{"formula": "K4Sm3TbTe8", "sg": "R-3m, rhombohedral", "xc": "r²SCAN+rVV10 shifted to the HSE06 gap", "refractive index at long wavelengths": 2.52, "electronic permittivity": 6.34, "refractive index at 589 nm": 2.86, "birefringence at long wavelengths": 0.185, "birefringence at 589 nm": 0.350, "onset of direct absorption at 1 per μm [eV]": 2.70}
{"formula": "AuBi3Cu2Sr6", "sg": "Immm, orthorhombic", "case": "lattice parameters set to Ca6Cu2AuBi3 values", "xc": "PBEsol", "lowest optical phonon at the zone centre (negative if imaginary) [cm⁻¹]": 30.03}
{"formula": "LaMg2O6Ta", "sg": "R-3, rhombohedral", "case": "P = 10 GPa", "xc": "HSE06", "onset of strong absorption (10 per μm) [eV]": 6.189, "reflectance at 589 nm [%]": 10.53, "refractive index at 589 nm": 1.961, "extinction coefficient at 589 nm": 0.000, "refractive index at 193 nm": 3.085, "extinction coefficient at 193 nm": 0.581}
{"formula": "ScHfAu4", "sg": "C2/m", "case": "(010) surface, 8.8 Å film", "xc": "HSE12s", "density of states within about 0.2 eV of the Fermi level [states/eV per atom]": 0.361}